DFT results

| compound | symmetry | functional | result |
|---|---|---|---|
| ZrRh | Pnma | DFT-r2SCAN | imaginary part of the interband dielectric function at 0.5 eV 69; imaginary part of the interband dielectric function at 0.75 eV 54; imaginary part of the interband dielectric function at 1 eV 38; imaginary part of the interband dielectric function at 1.25 eV 27; imaginary part of the interband dielectric function at 1.5 eV 23; imaginary part of the interband dielectric function at 2 eV 20 |
| SrAu4Bi | F-43m | DFT-r2SCAN | imaginary part of the interband dielectric function at 3 eV 14; imaginary part of the interband dielectric function at 5 eV 7.1 |
| Ag4InGa | Cmcm, orthorhombic | DFT-r2SCAN | imaginary part of the interband dielectric function at 3 eV 8.7; imaginary part of the interband dielectric function at 5 eV 3.0 |
| Sr3Ni2Ge4 | C2/m, monoclinic | DFT-r2SCAN | imaginary part of the interband dielectric function at 0.5 eV 44; imaginary part of the interband dielectric function at 0.75 eV 21; imaginary part of the interband dielectric function at 1 eV 14; imaginary part of the interband dielectric function at 1.25 eV 13; imaginary part of the interband dielectric function at 1.5 eV 9.8; imaginary part of the interband dielectric function at 2 eV 9.7 |
| D03 TaW3 | - | DFT-r2SCAN | imaginary part of the interband dielectric function at 0.5 eV 40; imaginary part of the interband dielectric function at 0.75 eV 36; imaginary part of the interband dielectric function at 1 eV 28; imaginary part of the interband dielectric function at 1.25 eV 32; imaginary part of the interband dielectric function at 1.5 eV 30; imaginary part of the interband dielectric function at 2 eV 20 |
| SrSn3Sb4 | Pnma, orthorhombic | r2SCAN+rVV10 | imaginary part of the interband dielectric function at 0.5 eV 3.0; imaginary part of the interband dielectric function at 0.75 eV 4.6; imaginary part of the interband dielectric function at 1 eV 6.5; imaginary part of the interband dielectric function at 1.25 eV 9.4; imaginary part of the interband dielectric function at 1.5 eV 11; imaginary part of the interband dielectric function at 2 eV 21 |
| BaPdAgSn2 | I-4m2 | DFT-r2SCAN | imaginary part of the interband dielectric function at 0.5 eV 39; imaginary part of the interband dielectric function at 0.75 eV 16; imaginary part of the interband dielectric function at 1 eV 13; imaginary part of the interband dielectric function at 1.25 eV 13; imaginary part of the interband dielectric function at 1.5 eV 14; imaginary part of the interband dielectric function at 2 eV 9.9 |
| AuTe2Se | C2/m, monoclinic | r2SCAN+rVV10 | imaginary part of the interband dielectric function at 0.5 eV 89; imaginary part of the interband dielectric function at 0.75 eV 58; imaginary part of the interband dielectric function at 1 eV 54; imaginary part of the interband dielectric function at 1.25 eV 52; imaginary part of the interband dielectric function at 1.5 eV 33; imaginary part of the interband dielectric function at 2 eV 17 |
| Cu3In | I4/mmm, tetragonal | DFT-r2SCAN | imaginary part of the interband dielectric function at 0.5 eV 14; imaginary part of the interband dielectric function at 0.75 eV 2.6; imaginary part of the interband dielectric function at 1 eV 1.1; imaginary part of the interband dielectric function at 1.25 eV 0.69; imaginary part of the interband dielectric function at 1.5 eV 1.2; imaginary part of the interband dielectric function at 2 eV 6.1 |
| Sc6MnAl2 | P-62m, hexagonal | DFT-r2SCAN | imaginary part of the interband dielectric function at 3 eV 10; imaginary part of the interband dielectric function at 5 eV 5.1 |
| Pt12AgSb3 | P4/mmm, tetragonal | DFT-r2SCAN | imaginary part of the interband dielectric function at 0.5 eV 31; imaginary part of the interband dielectric function at 0.75 eV 35; imaginary part of the interband dielectric function at 1 eV 39; imaginary part of the interband dielectric function at 1.25 eV 34; imaginary part of the interband dielectric function at 1.5 eV 33; imaginary part of the interband dielectric function at 2 eV 37 |
| Ta2GaSb3 | P-4m2 | DFT-r2SCAN | imaginary part of the interband dielectric function at 3 eV 21; imaginary part of the interband dielectric function at 5 eV 21 |
| Ag3Zn4Al4 | P-1 | DFT-r2SCAN | imaginary part of the interband dielectric function at 3 eV 12; imaginary part of the interband dielectric function at 5 eV 2.5 |
| LaPt2Al3 | P6/mmm, hexagonal | DFT-r2SCAN | imaginary part of the interband dielectric function at 0.5 eV 41; imaginary part of the interband dielectric function at 0.75 eV 17; imaginary part of the interband dielectric function at 1 eV 17; imaginary part of the interband dielectric function at 1.25 eV 17; imaginary part of the interband dielectric function at 1.5 eV 15; imaginary part of the interband dielectric function at 2 eV 13 |
| Sc3MgZn4 | I4/mmm, tetragonal | DFT-r2SCAN | imaginary part of the interband dielectric function at 3 eV 13; imaginary part of the interband dielectric function at 5 eV 8.4 |
| TiNiSn | Pnma, orthorhombic | DFT-r2SCAN | imaginary part of the interband dielectric function at 3 eV 17; imaginary part of the interband dielectric function at 5 eV 8.9 |
| BaLaCuSi3 | Fmmm | DFT-r2SCAN | imaginary part of the interband dielectric function at 3 eV 16; imaginary part of the interband dielectric function at 5 eV 8.7 |
| Hf4CoP | P4/mcc, tetragonal | DFT-r2SCAN | imaginary part of the interband dielectric function at 0.5 eV 99; imaginary part of the interband dielectric function at 0.75 eV 50; imaginary part of the interband dielectric function at 1 eV 38; imaginary part of the interband dielectric function at 1.25 eV 37; imaginary part of the interband dielectric function at 1.5 eV 27; imaginary part of the interband dielectric function at 2 eV 17 |
| Y2InC | P6_3/mmc, hexagonal | DFT-r2SCAN | imaginary part of the interband dielectric function at 0.5 eV 15; imaginary part of the interband dielectric function at 0.75 eV 18; imaginary part of the interband dielectric function at 1 eV 25; imaginary part of the interband dielectric function at 1.25 eV 17; imaginary part of the interband dielectric function at 1.5 eV 16; imaginary part of the interband dielectric function at 2 eV 9.2 |
| Zr3Cu3C | Fd-3m | DFT-r2SCAN | imaginary part of the interband dielectric function at 3 eV 12; imaginary part of the interband dielectric function at 5 eV 7.4 |
| Sc5MgAl4 | P4/mmm, tetragonal | DFT-r2SCAN | imaginary part of the interband dielectric function at 3 eV 12; imaginary part of the interband dielectric function at 5 eV 6.2 |
| Zr2Pd2In | P4/mbm | DFT-r2SCAN | imaginary part of the interband dielectric function at 3 eV 15; imaginary part of the interband dielectric function at 5 eV 11 |
| Sc6RuAs2 | P-62m, hexagonal | DFT-r2SCAN | imaginary part of the interband dielectric function at 0.5 eV 58; imaginary part of the interband dielectric function at 0.75 eV 43; imaginary part of the interband dielectric function at 1 eV 28; imaginary part of the interband dielectric function at 1.25 eV 26; imaginary part of the interband dielectric function at 1.5 eV 23; imaginary part of the interband dielectric function at 2 eV 10 |
| Zr2Cu4As5 | I4/mmm, tetragonal | DFT-r2SCAN | imaginary part of the interband dielectric function at 3 eV 13; imaginary part of the interband dielectric function at 5 eV 11 |
| YScAg2 | P4/mmm | DFT-r2SCAN | imaginary part of the interband dielectric function at 3 eV 7.0; imaginary part of the interband dielectric function at 5 eV 5.8 |
| Li4Ag4Au | I4/mmm, tetragonal | DFT-r2SCAN | imaginary part of the interband dielectric function at 0.5 eV 91; imaginary part of the interband dielectric function at 0.75 eV 55; imaginary part of the interband dielectric function at 1 eV 36; imaginary part of the interband dielectric function at 1.25 eV 23; imaginary part of the interband dielectric function at 1.5 eV 14; imaginary part of the interband dielectric function at 2 eV 5.2 |
| Ni4InSn6 | I-42m, tetragonal | DFT-r2SCAN | imaginary part of the interband dielectric function at 3 eV 18; imaginary part of the interband dielectric function at 5 eV 7.6 |
| CaAgAu | Imm2, orthorhombic | DFT-r2SCAN | imaginary part of the interband dielectric function at 3 eV 4.7; imaginary part of the interband dielectric function at 5 eV 4.6 |
| PaCo2Ni | P4/mmm, tetragonal | DFT-r2SCAN | imaginary part of the interband dielectric function at 0.5 eV 18; imaginary part of the interband dielectric function at 0.75 eV 19; imaginary part of the interband dielectric function at 1 eV 14; imaginary part of the interband dielectric function at 1.25 eV 16; imaginary part of the interband dielectric function at 1.5 eV 19; imaginary part of the interband dielectric function at 2 eV 21 |
| Nb4InC2S | P-6m2, hexagonal | DFT-r2SCAN | imaginary part of the interband dielectric function at 0.5 eV 65; imaginary part of the interband dielectric function at 0.75 eV 67; imaginary part of the interband dielectric function at 1 eV 42; imaginary part of the interband dielectric function at 1.25 eV 30; imaginary part of the interband dielectric function at 1.5 eV 23; imaginary part of the interband dielectric function at 2 eV 16 |
| BaSrZnGa | F-43m, cubic | DFT-r2SCAN | imaginary part of the interband dielectric function at 0.5 eV 23; imaginary part of the interband dielectric function at 0.75 eV 53; imaginary part of the interband dielectric function at 1 eV 25; imaginary part of the interband dielectric function at 1.25 eV 21; imaginary part of the interband dielectric function at 1.5 eV 17; imaginary part of the interband dielectric function at 2 eV 16 |
| Mg2Rh4AlGe | P4/mmm, tetragonal | DFT-r2SCAN | imaginary part of the interband dielectric function at 3 eV 11; imaginary part of the interband dielectric function at 5 eV 5.3 |